Simulation summary

| crystal | space group | case | theory | remark | result |
|---|---|---|---|---|---|
| Sn3S2Se4 | P3m1 | - | DFT (LDA) | doubtful: it includes the strain energy of another functional's geometry | enthalpy of formation -0.38 eV/atom |
| Y(IO3)3 | P21/c | - | DFT-r2SCAN | - | ratio of bulk modulus to shear modulus 1.13; longitudinal wave velocity 3.42 km s⁻¹; transverse acoustic velocity 2.18 km s⁻¹; average speed of sound 2.40 km s⁻¹; Debye temperature TD 288 K; lower limit of lattice thermal conductivity 0.70 W/mK |
| Sc5Co2In4 | Pbam | - | DFT-r2SCAN | - | resistivity × MFP, worst axis 49.8 ×10⁻¹⁶ Ω m² |
| TaNiRuIr | Pmmm | - | DFT-r2SCAN | - | absorption cross section per particle volume (C_abs/V) for a small sphere immersed in water, 400 to 700 nm 6.8 μm²/μm³; absorption cross section per particle volume (C_abs/V) for a small sphere immersed in water, 700 to 1350 nm 3.4 μm²/μm³ |
| Na2Ag2ThS4 | C2/m | - | DFT-r2SCAN | - | Ag 4d PDOS per atom integrated over occupied states 9.8; barycentre of the filled part of the Ag 4d band referenced to the valence band edge Ev -3.49 eV; Th 6d PDOS per atom integrated over occupied states 2.3; Th 5f PDOS per atom integrated over occupied states 0.7; barycentre of the filled part of the Th 5f band referenced to the valence band edge Ev -1.47 eV; S 3p PDOS per atom integrated over occupied states 4.8 |
| Tl3IBr2 | Immm | - | LDA (VWN) | doubtful | directionally averaged hole effective mass (harmonic mean) 0.382 m0 |
| Mg2Ir | I4/mmm | - | DFT-r2SCAN | - | Ir 5d projected DOS at the Fermi level (states/eV per Ir atom) 0.25 |
| FeAuBr4 | P-42c | - | r²SCAN+U+rVV10 | - | magnitude of ms(Fe) with SOC 3.84 Bohr magnetons |
| (110)-oriented Rh5NiAl4 surface | P4/mmm | 6.3 Å film | DFT-HSE06 | - | WF 4.64 eV |
| BaTm2Se4 | Pnma | at 300 K | r²SCAN+rVV10 | - | lattice component of thermal conductivity (κl) 2.6 W/mK; κL (isotopically pure) 2.6 W/mK; lattice thermal conductivity of a polycrystal with 100 nm grains 1.8 W/mK; thermal diffusivity α (lattice only) 1.8 mm²/s; constant-volume heat capacity 1.45 MJ/(m³ K); heat-capacity-weighted anharmonic phonon linewidth as a percentage of frequency 1.1 |
| AgAuTlBiCl6 | R3 | - | DFT-PBEsol | - | direction-averaged optical dielectric constant 4.619; mean long-wavelength refractive index 2.149 |
| Y6In2ON | Fm-3m | - | DFT-r2SCAN | - | Vzz at the Y nucleus -9.44 ×10²¹ V/m²; Y quadrupolar asymmetry parameter ηQ 0.00; Vzz at the In nucleus 0.00 ×10²¹ V/m²; Vzz at the O nucleus 0.00 ×10²¹ V/m²; Vzz at the N nucleus 0.00 ×10²¹ V/m² |
| Y6MgIn5 | Cmmm | - | DFT-r2SCAN | - | Y 4d projected DOS at the Fermi level (states/eV per Y atom) 0.73; In 5s projected DOS at the Fermi level (states/eV per In atom) 0.027; In 5p projected DOS at the Fermi level (states/eV per In atom) 0.15 |
| CaThBr6 | Pmma | electrons | HSE06 with spin–orbit coupling | - | thermopower S with 1e+18 carriers/cm³ at 600 K -628 uV/K; thermopower S with 1e+19 carriers/cm³ at 600 K -429 uV/K; thermopower S with 1e+20 carriers/cm³ at 600 K -231 uV/K; thermopower S with 1e+21 carriers/cm³ at 600 K -51 uV/K |
| Cs2KRbAu2P2 | Pm | at 8 GPa | DFT-PBEsol | without LO-TO splitting | highest optical phonon frequency at Γ 358 cm^-1 |
| HfTiSe2Te2 | P-3m1 | +1.5% uniaxial strain along [11-20], other dimensions held | HSE06+D3(BJ) | - | mean density of states in a window of roughly ±0.2 eV centred on EF 0.284 states/eV per atom; strain energy 1.963 meV per atom; uniaxial stress σ (positive in tension) 1.724 GPa |
| Sr3In4Pb | Cmcm | - | DFT-r2SCAN | - | average atomic basin volume of strontium from Bader analysis 22.5 Å3; average atomic basin volume of indium from Bader analysis 33.8 Å3; average atomic basin volume of lead from Bader analysis 50.2 Å3 |
| Ge3AsTe4 | Imm2 | - | r²SCAN+rVV10 | - | Ge 4s PDOS per atom integrated over occupied states 1.8; mean energy of the filled germanium 4s states measured from the Fermi level -7.92 eV; Ge 4p PDOS per atom integrated over occupied states 2.3; mean energy of the filled germanium 4p states measured from the Fermi level -4.28 eV; As 4s PDOS per atom integrated over occupied states 1.9; mean energy of the filled arsenic 4s states measured from the Fermi level -10.85 eV |
| Ba2AgCu | R3m | - | r²SCAN+rVV10+SOC | - | average volume per atom 37.8 Å^3/atom |
| YZrAs | I4/mmm | - | DFT-r2SCAN | - | dNN(Zr–Zr) 2.89 Å; minimum zirconium–arsenic bond distance d_min 2.92 Å; minimum yttrium–arsenic bond distance d_min 2.98 Å |
| AlAsO4 (aluminum orthoarsenate) | Cmmm | - | DFT-r2SCAN | - | Al a-axis RMS displacement at 298 K 0.052 Å; root-mean-square displacement of aluminum atoms along b at 298 K 0.066 Å; root-mean-square displacement of aluminum along the c axis at 298 K 0.048 Å; As a-axis RMS displacement at 298 K 0.043 Å; root-mean-square displacement of arsenic atoms along b at 298 K 0.053 Å; root-mean-square displacement of arsenic along the c axis at 298 K 0.042 Å |
| NbRuMo4 | Cmm2 | - | DFT-HSE06 | - | mean density of states in a window of roughly ±0.2 eV centred on EF 0.645 states/eV per atom |
| fluoborite (Mg3(BO3)F3) | - | conduction-band electrons | HSE06 with spin–orbit coupling | - | peak τ-scaled power factor σS²/τ at 300 K 3.0 ×10¹⁰ W/(m K² s); peak τ-scaled power factor σS²/τ at 600 K 8.4 ×10¹⁰ W/(m K² s); peak τ-scaled power factor σS²/τ at 900 K 15 ×10¹⁰ W/(m K² s) |
| NiV5(PO4)6 | P1 | - | r²SCAN+U | - | mean net atomic charge of Ni from Bader analysis 1.47 e; mean net atomic charge of V from Bader analysis 2.09 e; mean net atomic charge of P from Bader analysis 3.90 e; mean net atomic charge of O from Bader analysis -1.47 e |